Computed values

mercury uranium selenide (Hg2USe2) (space group C2/m, #12) by r2SCAN+rVV10 -> 5d orbital population per Hg atom (occupied states) 10, mean energy of the filled mercury 5d states measured from the Fermi level -6.89 eV, 6d orbital population per U atom (occupied states) 2.2, 5f orbital population per U atom (occupied states) 3.0, mean energy of the filled uranium 5f states measured from the Fermi level -0.73 eV, 4p orbital population per Se atom (occupied states) 4.5
Ta$_3$W (space group P4/mmm) by DFT-r2SCAN -> Δ$_{SC}$ 0.61 meV, spread in the pairing gap Δ 39 %, λ$_L$ 31 nm, coherence length in the superconducting state 140 nm, phonon-enhanced Sommerfeld coefficient 16 mJ/(K² mol of formula units), electronic density of states N(E$_F$) for both spin directions 0.99 per eV per atom